Calculated properties

Compound & Symmetry & Case & Theory & Remark & Result \\
\hline
orthorhombic Ca$_{3}$GeAs$_{4}$ & Pnma & - & r²SCAN+rVV10 & - & energy above the convex hull 110 meV/atom; cohesion energy 3.78 eV atom⁻¹; ρ 4.18 g cm⁻³ \\
non-crystalline Hf$_{0.52}$Sc$_{0.48}$O$_{1.091}$N$_{0.446}$ & - & - & r²SCAN with HSE06's shift & a learned potential made the glass & calculated Tauc band gap 3.67 eV; n at 633 nm 2.316 \\
orthorhombic IrRh$_{5}$Mg$_{6}$ & Immm & - & DFT (r2SCAN) & - & L* value 78; CIELAB a* (+ red, − green) 3; yellowness (b*) 4; chroma in the CIE L*a*b* colour space 5 \\
monoclinic Ti$_{3}$La$_{2}$O$_{9}$ & P2$_{1}$ & - & hybrid DFT (HSE06) & - & calculated minimum direct energy gap 4.40 eV; calculated band gap with SOC 4.40 eV \\
monoclinic TaTi$_{2}$YO$_{8}$ & C2/m & - & hybrid DFT (HSE06) & - & calculated minimum direct energy gap 4.13 eV; calculated band gap with SOC 3.95 eV; calculated direct gap E$_{g}$,dir with spin-orbit coupling included 4.13 eV \\
ZnBe3Se4 & I-42m & - & hybrid DFT (HSE06) & - & calculated minimum direct energy gap 3.53 eV; calculated band gap with SOC 3.38 eV; ρ 4.59 g cm⁻³; energy above the convex hull of competing phases 20 meV/atom \\
hexagonal LuRbO$_{2}$ & P6$_{3}$/mmc & (11-20)-oriented surface, 8.5 Å thick film & vdW-DF-C09 & doubtful: it includes the strain energy of another functional's geometry & surface formation energy 1.26 J/m² \\
triclinic AlCr$_{8}$Zr$_{3}$ & P1 & - & DFT (r2SCAN) & - & per-atom electron population of the occupied Zr(4d) states 3.1; occupied Zr 4d band centre relative to E$_{F}$ -1.78 eV; per-atom electron population of the occupied Cr(3d) states 5.0; occupied Cr 3d band centre relative to E$_{F}$ -2.01 eV; per-atom electron population of the occupied Al(3p) states 2.6; occupied Al 3p band centre relative to E$_{F}$ -2.81 eV \\
L12 InPt$_{3}$ & Pm-3m & (111)-oriented surface & DFT (r2SCAN) & on (111), O next to In and Pt, H to Pt & H$_{2}$O dissociated-state energy with the fragments next to each other (r2SCAN meta-GGA) 0.12 eV \\
rhombohedral MoCe$_{4}$O$_{10}$ & R-3m & - & r²SCAN+U & - & m*$_{DOS}$ (electrons) 20 m_0; conduction band effective density of states N$_{c}$ at 300 K 2.2e+21 cm⁻³; energy difference from the first conduction band to the next with the same spin 0.02 eV; spin splitting between the conduction band edges 0.01 eV; hole mass 5.1 m_0; hole DOS effective mass 6.1 m_0 \\
cubic Cu$_{13}$Li$_{3}$ & Im-3m & - & DFT (r2SCAN) & - & bulk modulus B$_{0}$ 120 GPa \\
hexagonal Zr$_{3}$Hf$_{2}$Sc & P-62m & - & DFT (r2SCAN) & - & volume per atom 23.2 Å³/atom \\